crystal; space group; case; theory; remark; result; experiment
V2RhPt3; Pmm2; (110) surface, 4.4 Å film; HISS; -; theoretical electronic band gap 0.0 eV; -
V₁₂AlGe₃; Pmmm; -; r2SCAN; -; "partial DOS of V 3d states at EF per eV and V atom 1.38; partial DOS of Al 3p states at EF per eV and Al atom 0.33; partial DOS of Ge 4s states at EF per eV and Ge atom 0.017; partial DOS of Ge 4p states at EF per eV and Ge atom 0.17"; -
In2Cr2TiS6; C2/m; -; r2SCAN; -; "In 5s orbital occupancy per atom 1.7; indium 5s band centre (filled states only, valence band top at zero) -3.80 eV; In 5p orbital occupancy per atom 1.0; Cr 3d orbital occupancy per atom 4.7; chromium 3d band centre (filled states only, valence band top at zero) -2.86 eV; Ti 3d orbital occupancy per atom 2.6"; -
Cr2AlC MAX phase; P63/mmc; -; optB88-vdW; -; "sound velocity, longitudinal 8.05 km s⁻¹; transverse elastic wave velocity 4.91 km s⁻¹; Debye temp. 723 K"; longitudinal speed of sound 7550 m/s (211 MAX phase), transverse speed of sound 4770 m/s (211 MAX phase), Debye temperature 648 K (211 MAX phase, calorimetric)
NbMo6Cr; Amm2; -; r2SCAN; -; "saturation magnetization 0.065 T; spin polarization at EF -9 %"; -
Ba₃Ni₆V₂O₈(AsO₄)₄; P1; -; r2SCAN+U; -; electron m* (∥ a) 23 mₑ; -
Rb₂Tl₂PbBr₆; C2/m; -; r2SCAN+rVV10 shifted to the HSE06 gap; -; "n(589 nm) at 32° from c 1.99; RI at 589 nm (vibration direction 52° from a) 2.05; refractive index nb at 589 nm 2.06"; -
TiWP₂; P3̄m1; -; r2SCAN; -; "minimum optical phonon frequency ω_min at the Γ point (imaginary modes negative) 200.7 1/cm; phonon resistivity ρph perpendicular to c at T = 300 K 37.13 μΩ·cm; c-axis electron-phonon resistivity at 300 K 47.33 μΩ·cm; electron-phonon coupling parameter 0.450; mean free path le of conduction electrons at 300 K 5.104 nm"; -
Sr₄YIn₅; P4/mmm; (100) slab, 5 In termination above Sr₄Y; r2SCAN; -; electron work function 4.0 eV; -
monoclinic zirconia; P2₁/c; N-C pair (N_O–C_O); PBE0; "C_O(+6) may not be converged; a level of C_O–N_O may be missing"; complex binding energy for C_O•••••• + N_O′ -> (C_O–N_O)••••• (> 0 is attractive) 3.07 eV; -
Pt₃Sn (111) coating on TiO₂ (100) (rutile type); -; -; r2SCAN+rVV10; -; metal–substrate distance 2.66 Å; -
Nb2CrMn3Co6; C2/m; -; r2SCAN; -; magnetization M 1.6 Bohr magnetons per atom; -
Dy₂FeC₄; Ibam; -; r2SCAN; -; K0 155 GPa; -
Y₆VO₁₂; R3̄; -; r2SCAN; has imaginary modes; lowest phonon frequency ω_min (imaginary shown as negative) -54 1/cm; -
Cmmm Ta5B6(010) on Pm-3m RuAl(110); -; -; r2SCAN+rVV10; -; closest atomic contact across the interface 1.93 Å; -
Ti₄Al; P2₁/m; -; r2SCAN; -; "ρ 4.30 g/cm3; decomposition energy (negative if stable) 25 meV atom⁻¹; E_coh 4.67 eV atom⁻¹; DOS(EF) 0.81 per eV per atom"; -
HfSnTe₄; I4̄; -; r2SCAN; doubtful; "mean high-frequency relative permittivity 8.925; κl,avg (300 K) 0.476 W/m·K; lattice thermal conductivity perpendicular to the c axis at 300 K 0.418 W/m·K; lattice thermal conductivity κL along c at 300 K 0.591 W/m·K; average lattice thermal conductivity of the isotopically pure crystal at 300 K 0.477 W/m·K; n∞ (orientational average) 2.987"; -
diniobium carbide (Nb₂C); P3̄m1; -; HISS; -; "near-Fermi-level density of states (DOS, window half-width ≈ 0.2 eV) 0.224 states/eV per atom; mean carrier speed at the Fermi energy 4.377 10⁵ m/s"; -
Sc₃Rh₄Ga₂; P3̄m1; -; r2SCAN; -; "Ga 4p orbital occupancy per atom 2.4; gallium 4p band centre (filled states only, Fermi level at zero) -3.25 eV"; -
Cu₉Ag; Pmmm; -; r2SCAN; -; "unscreened Drude plasma energy 8.60 eV; minimum unscreened plasma energy over polarizations 8.30 eV; plasmonic FOM (−Re ε/Im ε) at 633 nm 1.3; solar energy absorption of an opaque layer 19 %; visible transmittance T_vis at a film thickness of 10 nm 40 %; spectral width of the hyperbolic regime 0.00 eV"; -
Nb₃Se₂; R3̄m; -; r2SCAN; -; minimum optical phonon frequency ω_min at the Γ point (imaginary modes negative) -75.31 1/cm; -
MgAl₂Se₄; I4̄; -; HSE06; -; "elastic stiffness c33 52.32 GPa; elastic stiffness c44 31.30 GPa; Poisson's ratio (Voigt–Reuss–Hill average) 0.262; vL (polycrystal) 4.192 km s⁻¹; polycrystalline shear wave velocity 2.381 km s⁻¹; Debye temperature from elastic constants 267.5 K"; -
ScTi₂Ni₄Ge₄; Immm; -; r2SCAN; -; "unscreened Drude plasma energy 2.23 eV; minimum unscreened plasma energy over polarizations 1.71 eV; lowest plasmon excitation energy 17.93 eV; solar energy absorption of an opaque layer 47 %; visible transmittance T_vis at a film thickness of 10 nm 19 %; spectral width of the hyperbolic regime 0.00 eV"; -
CoWP2; P63/mmc; (11-20) surface, 8.2 Å film; N12; -; electron work function 4.6 eV; -
KHC₄O₄F₂; Pbcm; -; r2SCAN+rVV10; -; "shear modulus μ 8.5 GPa; Young modulus 22.9 GPa; Poisson's ratio (μ) 0.34; ρ 2.26 g/cm3; incompressibility K 24.3 GPa; elastic anisotropy (universal index) 2.8"; -
Al7P2As3Sb2; R3m; -; r2SCAN; -; "theoretical widest gap in the density of states around EF 0.637 eV; theoretical gap between the highest occupied and lowest unoccupied levels 0.637 eV"; -
Hf₂ScN; P6₃/mmc; [112̄0] axis strained by +2.4%, remaining dimensions unchanged; PBEsol; -; minimum optical phonon frequency ω_min at the Γ point (imaginary modes negative) 36.20 1/cm; -
C14H10CuN4O6S2; P-1; -; r2SCAN+rVV10 shifted to the HSE06 gap; -; "RI (long-wavelength limit) 1.79; high-frequency dielectric constant 3.22; optical constant n at 589 nm 1.84; optical birefringence (λ → ∞) 0.448; Δn at 589 nm 0.489; V-number 24"; -
rubidium ozonide (RbO₃); P2₁/c; (101̄) slab, O termination above Rb, from the bulk band edges; r2SCAN; -; surface ionization potential (IP) 4.9 eV; -
Mo₅Ag; C2/m; neutral Mo vacancy (site 2 of 3), 36 atoms/cell; PBEsol; -; near-Fermi-level density of states (DOS, window half-width ≈ 0.4 eV) 0.747 states/eV per atom; -
B2NAs; P-4m2; +1.6% uniaxial strain along [001], other dimensions held; CAM-B3LYP; -; theoretical electronic band gap 3.9 eV; -
HfTiNiIr; F4̄3m; -; r2SCAN; -; heat of formation -0.7 eV atom⁻¹; -